{"formula": "vanadium oxytrifluoride (VOF3)", "sg": "Pc", "xc": "r2SCAN+rVV10", "theoretical least direct gap [eV]": 3.51}
{"formula": "Au1 Hf1 N1", "sg": "Pmmn", "xc": "r²SCAN", "mean Bader basin volume (Au) [Å³]": 22.9, "mean Bader basin volume (Hf) [Å³]": 11.5, "mean Bader basin volume (N) [Å³]": 13.5}
{"formula": "Mn1 Pt10", "sg": "C2/m", "xc": "GGA-PBEsol", "net moment [μB per atom]": 0.39}
{"formula": "C-type scandium oxide", "xc": "r2SCAN+rVV10", "elastic constant C33 [GPa]": 290, "elastic constant C44 [GPa]": 93.4, "elastic constant C66 [GPa]": 93.4}
{"formula": "SrAuScSe3", "sg": "Cmcm", "xc": "HSE", "theoretical least direct gap [eV]": 1.84, "theoretical band gap with spin-orbit coupling [eV]": 1.65, "theoretical least direct gap with spin-orbit coupling [eV]": 1.79}
{"formula": "Br1 Gd1 H1 N1", "sg": "P63mc", "xc": "r2SCAN+rVV10", "energy above hull [meV/atom]": 0.0, "cohesive energy [eV/atom]": 4.75, "density [g/cm³]": 5.99}
{"formula": "Al2 Ir1 Pd1", "sg": "Fm-3m", "xc": "r²SCAN", "energy of formation [eV per atom]": -0.91}
{"formula": "rhombohedral RbSmS2(0001) deposited on rhombohedral Bi2GeTe4(0001)", "xc": "r2SCAN+rVV10", "work of separation [J/m²]": 0.22, "shortest distance across [Å]": 3.81}
{"formula": "Ga1 Li1 Pt1 Zr1", "sg": "F-43m", "xc": "PBEsol on HSE06 bands with spin–orbit coupling", "electron mobility at 300 K (mean over directions) [cm²/(V s)]": 22.41, "electron mobility at 300 K (in the strained plane, on average) [cm²/(V s)]": 22.41, "electron mobility at 300 K (normal to the strained plane) [cm²/(V s)]": 22.41, "hole mobility at 300 K (mean over directions) [cm²/(V s)]": 27.21, "hole mobility at 300 K (in the strained plane, on average) [cm²/(V s)]": 27.21, "hole mobility at 300 K (normal to the strained plane) [cm²/(V s)]": 27.21}
{"formula": "Tl2U3TaO12", "sg": "P-1", "xc": "r2SCAN+U", "energy above hull [meV/atom]": 52, "density [g/cm³]": 7.36}
{"formula": "Ga1 Pt2 Ta1", "sg": "P4/mmm", "xc": "r²SCAN", "mean Bader basin volume (Pt) [Å³]": 18.7, "mean Bader basin volume (Ta) [Å³]": 13.4, "mean Bader basin volume (Ga) [Å³]": 11.0}
{"formula": "Cu1 F8 In1 Na2", "sg": "P-1", "xc": "r²SCAN", "energy above hull [meV/atom]": 78, "cohesive energy [eV/atom]": 3.74, "density [g/cm³]": 4.09}
{"formula": "Al4(P2S6)3", "sg": "C2", "xc": "r2SCAN+rVV10 and r2SCAN", "elastic constant (C11) [GPa]": 125, "elastic constant (C12) [GPa]": 30.3, "elastic constant (C13) [GPa]": 3.9, "elastic constant (C22) [GPa]": 126, "elastic constant (C23) [GPa]": 3.9, "elastic constant (C33) [GPa]": 35.4}
{"formula": "Ca3 Mg1 O1", "sg": "Pm-3m", "xc": "r²SCAN", "bulk modulus [GPa]": 44}
{"formula": "Co2 Ge1 S4", "sg": "I-42m", "xc": "r2SCANh", "band gap by r2SCANh [eV]": 2.43, "excess of the least direct gap over the band gap by r2SCANh [eV]": 0.10}
{"formula": "Ag4 As1 K4 P3 Rb4", "sg": "Cm", "xc": "GGA-PBEsol", "mean electron mass [electron masses]": 0.35}
{"formula": "AgMn2GaTe4", "sg": "I-42m", "xc": "r²SCAN", "lowest optical phonon at the zone centre (negative if imaginary) [cm⁻¹]": 37.68}
{"formula": "Cu3 O7 Pb1 Ti2", "sg": "P63/mcm", "xc": "r²SCAN", "shear modulus [GPa]": 50, "Young's modulus [GPa]": 134}
{"formula": "B2 N3 Ni2 Sc3", "sg": "I4/mmm", "xc": "r²SCAN", "remark": "metallic, and in good metals electrons carry most of the heat", "bulk over shear modulus": 1.72, "longitudinal sound speed [km/s]": 8.67, "transverse sound speed [km/s]": 4.96, "mean sound speed [km/s]": 5.51, "Debye temperature [K]": 753, "minimum lattice thermal conductivity [W/(m K)]": 2.2}
{"formula": "Na3 P4", "sg": "R-3c", "xc": "r²SCAN", "mean electron mass [electron masses]": 1.10}
{"formula": "N3 Pa1 Th1", "sg": "Pnma", "xc": "r²SCAN", "energy above hull [meV/atom]": 0.0, "cohesive energy [eV/atom]": 7.23, "density [g/cm³]": 10.63, "formation energy with spin-orbit coupling [eV/atom]": -1.915}
{"formula": "Cr1 P1 V1", "sg": "Ima2", "xc": "r²SCAN", "plasma frequency [eV]": 1.68, "rms Fermi velocity [×10⁵ m/s]": 1.59, "resistivity times mean free path [×10⁻¹⁶ Ω m²]": 30.5, "lowest plasma frequency [eV]": 1.44, "highest plasma frequency [eV]": 1.89, "resistivity times mean free path along best axis [×10⁻¹⁶ Ω m²]": 23.9}
{"formula": "Al1 Rh2 Sc1", "sg": "Immm", "xc": "r²SCAN", "density of states within about 0.4 eV of the Fermi level [states/eV per atom]": 0.203, "highest zone-centre vibration of the computed cell [cm⁻¹]": 339.2}
{"formula": "CaIrInGa", "sg": "C2/m", "xc": "r²SCAN", "elastic constant (C46) [GPa]": 3.9}